First-principles data

| crystal | space group | functional | lowest zone-center optical phonon frequency (negative if imaginary) [cm⁻¹] | average linear thermal expansion coefficient at 300 K [ppm/°C] | thermodynamic Grüneisen parameter γ_th at 300 K | C_p at 300 K [J/(mol K)] | S_298.15 [J/(mol K)] |
|---|---|---|---|---|---|---|---|
| tetragonal Ti3Cu | P4/mmm | PET-OMAD-S (machine-learned potential) | 131.3 | 18.72 | 2.407 | 97.60 | 129.48 |
| tetragonal RhCu | P4/nmm | DFT (PBEsol) | 128.9 | 9.922 | 1.990 | 49.10 | 63.36 |